According to r²SCAN, Ni5Sb (R32) has a cell volume V (hexagonal axes) of 214.0 Å³, a number of atoms in the cell of 18 and a volume per atom of 11.89 Å³.

At the r²SCAN level, Cu2ScY (Fm-3m, no. 225) shows a cell volume V of 302.2 Å³, a number of atoms in the cell of 16 and a volume per atom of 18.89 Å³.

According to PET-OMat-S (machine-learned potential), In8CuCoNi2 (P422, no. 89) has a cell volume V (12 atoms) of 231.1 Å³.

According to r²SCAN+rVV10, Pt2NiTe2 (C2/c, no. 15) has a cell volume V (Z = 4) of 366.2 Å³ and a volume per atom of 18.31 Å³.

According to GGA-PBEsol, Ir2Y6Br7 (C2/m, no. 12) has a cell volume V of 823.5 Å³ and a number of atoms in the cell of 30.

At the r²SCAN level, CaKP3O9 (Pnma, no. 62) shows a cell volume V (56 atoms) of 909.4 Å³.

At the GGA-PBEsol level, Ni6CoW (P4/mmm, no. 123) shows a cell volume V (8 atoms) of 87.99 Å³.

At the PBE+U level, FeVF6 (P4_2/mcm, no. 132) shows a cell volume V (Z = 2) of 178.2 Å³ and a volume per atom of 11.14 Å³.

According to GGA-PBE, B3Al3P5As (Pmm2, no. 25) has a cell volume V (12 atoms) of 196.9 Å³ and a volume per atom of 16.41 Å³.

At the GGA-PBEsol level, Sc2YGdO6 (Pmn2_1, no. 31) shows a cell volume V (20 atoms) of 243.5 Å³ and a volume per atom of 12.18 Å³.

At the GGA-PBEsol level, Ta3AsP2 (Fdd2, no. 43) shows a cell volume V (48 atoms) of 766.1 Å³.

At the HSE06+D3 level, AlAsS4 (P2_1/c, no. 14) shows a cell volume V (Z = 4) of 551.0 Å³ and a volume per atom of 22.96 Å³.

According to HSE, In2O3 (C2/m) has a cell volume V of 365.3 Å³ and a number of formula units Z of 6.

According to GGA-PBEsol, body-centered cubic lithium has a cell volume V of 40.29 Å³ and a number of atoms in the cell of 2.

According to r²SCAN, Al4TbCa (F-43m, no. 216) has a cell volume V (Z = 4) of 492.7 Å³.

According to HSE, cesium niobate (CsNbO3) (P4mm, no. 99) has a cell volume V of 90.51 Å³, a number of formula units Z of 1 and a volume per atom of 18.10 Å³.

At the PET-OMat-S (machine-learned potential) level, Ni3CoSi4 (R3, no. 146) shows a cell volume V (hexagonal axes, 24 atoms) of 269.9 Å³.

According to r²SCAN+U, CoYSrO4 (Cmcm, no. 63) has a cell volume V of 332.4 Å³ and a number of formula units Z of 4.

At the GGA-PBEsol level, TaTi3N (Pm-3m, no. 221) shows a cell volume V of 70.33 Å³ and a number of formula units Z of 1.

According to r²SCAN, PtRb2H2 (I4/mmm, no. 139) has a cell volume V of 232.3 Å³ and a number of formula units Z of 2.

According to OFR2, TaTi2 (Cmcm, no. 63) has a cell volume V (Z = 4) of 207.8 Å³.

At the SCAN+rVV10 level, FeHfSb (P6_3mc, no. 186) (remark: doubtful) shows a cell volume V of 105.7 Å³, a number of formula units Z of 2 and a volume per atom of 17.62 Å³.

According to GGA-PBEsol, ordered Al0.75In0.25Se (Pm-3m, no. 221) has a cell volume V of 168.6 Å³ and a number of atoms in the cell of 8.

According to r²SCAN, NbAlCa2O6 (Fm-3m, no. 225) has a cell volume V of 451.0 Å³ and a number of atoms in the cell of 40.

At the GGA-PBE level, V2Nb4C3 (P-3m1) shows a cell volume V of 118.2 Å³ and a number of formula units Z of 1.

At the DFT-LDA level, InB2N3 (Fmm2) shows a cell volume V of 251.5 Å³ and a number of formula units Z of 4.

At the GGA-PBEsol level, Ni3Pt3Sb2 (P-4m2, no. 115) shows a cell volume V (Z = 1) of 116.4 Å³.

At the PBE+U level, Eu2Cu9Mn3As7 (Pm) shows a cell volume V (Z = 1) of 343.6 Å³ and a volume per atom of 16.36 Å³.

At the r²SCANh level, B2 GaNi shows a cell volume V of 23.62 Å³ and a number of atoms in the cell of 2.

At the GGA-PBEsol level, CuPdRhZr (Pmmm, no. 47) shows a cell volume V of 59.03 Å³ and a number of atoms in the cell of 4.

According to HSE, In3Zn3Ag3Ti2Zr (Cmm2, no. 35) has a cell volume V (24 atoms) of 433.9 Å³.

At the GGA-PBE level, chalcopyrite zinc germanium arsenide shows a cell volume V (Z = 4) of 375.5 Å³.